orthorhombic Y2NiZnSi2 [No. 25] by GGA-PBEsol -> unit cell volume (Z = 1) 110.3 Å³
litharge (lead(II) oxide) by DFT-LDA -> unit cell volume (4 atoms) 76.07 Å³, volume per atom 19.02 Å³
tetragonal ordered Na0.5Li0.5CuSe [No. 99] by GGA-PBEsol -> unit cell volume (6 atoms) 103.8 Å³
rhombohedral Ca2Ni3S2 [No. 166] by r²SCAN -> unit cell volume (hexagonal axes) 399.4 Å³, number of formula units Z 3
LuZnGa [P63mc] by r²SCAN -> unit cell volume (6 atoms) 112.3 Å³
rhombohedral AgCu5Al2 [No. 166] by GGA-PBE -> unit cell volume (hexagonal axes) 318.0 Å³, number of atoms in the cell 24
tetragonal YMn3Pd12 [No. 123] by r²SCAN -> unit cell volume (16 atoms) 247.2 Å³
hexagonal Y2O [No. 186] by GGA-PBEsol -> unit cell volume 119.1 Å³, number of atoms in the cell 6
orthorhombic ScNiAs [No. 62] by r²SCAN -> unit cell volume 181.8 Å³, number of formula units Z 4
monoclinic VNiGe [No. 11] by r²SCAN -> unit cell volume 75.28 Å³, number of formula units Z 2, volume per atom 12.55 Å³
tetragonal Ga3P2As [No. 119] by PET-OMat-S (machine-learned potential) -> unit cell volume (12 atoms) 261.6 Å³
orthorhombic CsYZnTe3 [No. 63] by GGA-PBE -> unit cell volume 903.2 Å³, number of formula units Z 4, volume per atom 37.63 Å³
cubic rubidium germanium iodide (RbGeI3) [No. 221] by rVV10+SOC -> unit cell volume (Z = 1) 208.2 Å³
2H-LiNbS2 by GGA-PBEsol -> unit cell volume (8 atoms) 123.4 Å³, volume per atom 15.43 Å³
trigonal SnSiO4 [No. 164] by r²SCAN -> unit cell volume 261.8 Å³, number of formula units Z 2
trigonal ordered Cd1.5Hg0.5MnTe3 [No. 156] by HSE (remark: not the ground state) -> unit cell volume 413.8 Å³, number of atoms in the cell 12, volume per atom 34.48 Å³